{"formula": "Ag2As2BaSr", "sg": "P-3m1", "xc": "HSE06", "magnetic moment [μB per formula unit]": 0.00}
{"formula": "HgO2Sr", "sg": "R-3m", "xc": "HSEsol", "magnetic moment [μB/formula unit]": 0.00}
{"formula": "TbY2O4Cl", "sg": "P4/mmm", "xc": "GGA-PBE", "remark": "another spin order may be lower", "total spin moment per formula unit [μB]": 6.05}
{"formula": "Co4Mn2Pt3", "sg": "C2/m", "xc": "HSE06", "remark": "another spin order may be lower", "net moment [μB/formula unit]": 16.77}
{"formula": "B2Fe", "sg": "Pnma", "xc": "r²SCAN", "magnetic moment [μB/formula unit]": 0.00}
{"formula": "MgTi5Ga3", "sg": "P63/mcm", "xc": "r²SCAN", "remark": "the magnetic order is undecided", "magnetic moment per formula unit [μB]": 0.00}
{"formula": "Cd2Mn3O8", "sg": "C2/m", "xc": "r²SCAN+U", "remark": "the magnetic order is undecided", "net magnetic moment per f.u. [μ_B]": 9.00}
{"formula": "Cs2CeCl6", "sg": "P-3m1", "xc": "r²SCAN+rVV10", "net moment per formula unit [μB]": 0.00}
{"formula": "ZnGa3", "sg": "P42/mnm", "xc": "r²SCAN", "magnetic moment per formula unit [μB]": 0.00}
{"formula": "B2F8V", "sg": "C2/m", "xc": "TASK", "magnetic moment per formula unit [μB]": 3.00}
{"formula": "Co7Si18", "sg": "R-3m", "xc": "r²SCAN", "magnetic moment per formula unit [μB]": 0.00}
{"formula": "Y4O4(O2)F2", "sg": "C2/m", "xc": "r²SCAN", "magnetic moment [μB per formula unit]": 0.00}
{"formula": "siderite (CFeO3)", "sg": "R-3c", "xc": "GGA-PBEsol", "remark": "other calculations of this phase find no net moment", "net magnetic moment per f.u. [μ_B]": 4.0}
{"formula": "Nb4SiTe4", "sg": "Pbam", "xc": "r²SCAN", "net magnetic moment per f.u. [μ_B]": 0.00}
{"formula": "Ba3Hf2VO9", "sg": "C2/m", "xc": "r²SCAN+U", "total magnetic moment per formula unit [μB]": 0.00}
{"formula": "Al2MnNi3", "sg": "P4/mmm", "xc": "OFR2", "remark": "other calculations of this phase find no net moment", "net moment [μB/formula unit]": 4.36}